Simulation summary

compound	space group	functional	remark	net magnetic moment [μB per formula unit]
B<sub>2</sub>GeNiO<sub>6</sub>	R-3	r2SCAN	the magnetic order is undecided	2.0